Calculated properties

Q: What does r²SCAN+D3(BJ) give for monoclinic SnZrTiS$_6$ in Cm, #8?
A: The average bond length from Sn to its 6 closest atoms is 2.560 Å and the average bond length from Zr to its 6 closest atoms is 2.558 Å.